First-principles data

ReW9 [#166] was studied in DFT (r2SCAN), where its magnetic moment equals 0.00 μB per formula unit.

RuEu2Ge3 [#194] was studied in PBE+U (remark: another spin order may be lower), where its total spin moment per formula unit equals 14.20 μB.